Computed values

* tetragonal Mg2IrAuSb2 (P-4m2): r2SCAN+rVV10 redness a* less yellowness b* 19
* Cu3SbS4 (Pmn21): r²SCAN calculated band gap with spin-orbit coupling 0.00 eV [expt.: Cu3SbS4 (famatinite, I-42m): band gap = 0.74 eV (298 K)]
* serrabrancaite (MnPO4·H2O): r2SCAN+U shifted to the HSE06 gap refractive index at long wavelengths 1.75, electronic permittivity 3.07, refractive index at 589 nm 1.79, birefringence at long wavelengths 0.166, birefringence at 589 nm 0.184, Abbe number 27
* rhombohedral TaMoNiAl9 (R3), at 5 GPa: PBEsol density of states within about 0.4 eV of the Fermi level 0.453 states/eV per atom
* triclinic AgAlIBr3 (P1): PET-MAD-S 1.6 (machine-learned potential) lowest optical phonon at the zone centre (negative if imaginary) 28.95 cm⁻¹
* SrGeOSe2 (P212121), holes: r2SCAN with spin–orbit coupling Seebeck coefficient at 300 K (doping 1e+18 per cm³) 510 μV/K, Seebeck coefficient at 300 K (doping 1e+19 per cm³) 315 μV/K, Seebeck coefficient at 300 K (doping 1e+20 per cm³) 143 μV/K, Seebeck coefficient at 300 K (doping 1e+21 per cm³) 50 μV/K
* monoclinic BaAl4O7 (C2/c), mobile holes (h⁺): HSE06 with spin–orbit coupling Seebeck coefficient at 600 K (doping 1e+18 per cm³) 711 μV/K, Seebeck coefficient at 600 K (doping 1e+19 per cm³) 512 μV/K, Seebeck coefficient at 600 K (doping 1e+20 per cm³) 312 μV/K, Seebeck coefficient at 600 K (doping 1e+21 per cm³) 99 μV/K
* cubic HfNi7 (Fm-3m): r²SCAN density 10.52 g/cm³, energy above competing phases 127 meV/atom, cohesive energy 4.99 eV/atom, states at Fermi level 0.93 per eV per atom